First-principles data

According to r2SCAN+rVV10, B2 Ba1 O6 Zr1 [R3̄c] has a maximum acousto-optic figure of merit M2 for longitudinal waves of 2.91 10⁻¹⁵ s³/kg, a max. Brillouin FOM (n⁷p²/ρv) of 114.4 10⁻⁹ m² s/kg, a pressure coefficient of the mean refractive index of 4.57 10⁻³ per GPa and a maximum stress-optic constant C of 8.96 per TPa.